MgCu2F6 in Pnnm by DFT-r2SCAN => magnetic moment per formula unit 0.00 μB
AlV2B2 in Cmmm by DFT-PBEsol => magnetic moment per formula unit 0.95 μB
SrCa2CuF8 in P-1 by r2SCAN+U => magnetic moment per formula unit 1.00 μB
Al3Co2Ni in P-3m1 by DFT-PBE => magnetic moment per formula unit 1.17 μB
Mo2Sr2O5 in Pbam by DFT-r2SCAN (remark: the magnetic order is undecided) => magnetic moment per formula unit 0.49 μB
Pb2Na4Sb2IBr in R3m by HSE06+D3 => magnetic moment per formula unit 0.00 μB
GaTi3N in Pm-3m by DFT-r2SCAN => magnetic moment per formula unit 0.00 μB
EuCs2O2 in Pbcn by DFT-r2SCAN => magnetic moment per formula unit 0.00 μB